Simulation summary

r²SCAN+rVV10 gives Au2InGaTe4 (I-4) a convex hull distance ΔE$_{hull}$ of 41 meV/atom, a cohesion energy of 3.15 eV atom⁻¹, a D(E$_F$) of 0.003 per eV per atom, a bare electronic specific heat coefficient γ of 0.048 mJ/(mol K²), a crystallographic density D$_x$ of 7.26 g cm⁻³ and a ΔE$_f$ with SOC of -0.219 eV atom⁻¹. r²SCAN+rVV10 gives Rb$_2$ZnSb$_2$ (#12) a convex hull distance ΔE$_{hull}$ of 105 meV/atom, a cohesion energy of 2.20 eV atom⁻¹, a D(E$_F$) of 0.06 per eV per atom, a bare electronic specific heat coefficient γ of 0.70 mJ/(mol K²), a crystallographic density D$_x$ of 4.82 g cm⁻³ and a ΔE$_f$ with SOC of -0.420 eV atom⁻¹. r2SCAN predicts that TaNb$_2$W$_5$ (#139) has a convex hull distance ΔE$_{hull}$ of 18 meV/atom, a cohesion energy of 7.65 eV atom⁻¹, a D(E$_F$) of 0.42 per eV per atom, a bare electronic specific heat coefficient γ of 7.84 mJ/(mol K²), a crystallographic density D$_x$ of 16.13 g cm⁻³ and a ΔE$_f$ with SOC of -0.058 eV atom⁻¹. r²SCAN+rVV10 gives TeSe (#63) a convex hull distance ΔE$_{hull}$ of 125 meV/atom, a cohesion energy of 2.49 eV atom⁻¹, a D(E$_F$) of 0.52 per eV per atom, a bare electronic specific heat coefficient γ of 2.46 mJ/(mol K²), a crystallographic density D$_x$ of 6.40 g cm⁻³ and a ΔE$_f$ with SOC of 0.108 eV atom⁻¹. r2SCAN predicts that Ca$_6$Pd$_5$Au (#71) has a convex hull distance ΔE$_{hull}$ of 14 meV/atom, a cohesion energy of 3.73 eV atom⁻¹, a D(E$_F$) of 0.25 per eV per atom, a bare electronic specific heat coefficient γ of 7.0 mJ/(mol K²), a crystallographic density D$_x$ of 6.15 g cm⁻³ and a ΔE$_f$ with SOC of -0.691 eV atom⁻¹. r2SCAN predicts that Pr$_4$C$_2$Cl$_5$ (#71) has a convex hull distance ΔE$_{hull}$ of 0.0 meV/atom, a D(E$_F$) of 0.18 per eV per atom, a bare electronic specific heat coefficient γ of 4.7 mJ/(mol K²) and a crystallographic density D$_x$ of 4.74 g cm⁻³. r2SCAN predicts that Cu5Ge2 (R-3m) has a convex hull distance ΔE$_{hull}$ of 82 meV/atom, a cohesion energy of 3.81 eV atom⁻¹, a D(E$_F$) of 0.31 per eV per atom, a bare electronic specific heat coefficient γ of 5.04 mJ/(mol K²) and a crystallographic density D$_x$ of 8.14 g cm⁻³. r2SCAN gives Ni3Zn2Ga2 (R-3m) a convex hull distance ΔE$_{hull}$ of 27 meV/atom, a cohesion energy of 3.54 eV atom⁻¹, a D(E$_F$) of 0.28 per eV per atom, a bare electronic specific heat coefficient γ of 4.62 mJ/(mol K²) and a crystallographic density D$_x$ of 8.26 g cm⁻³.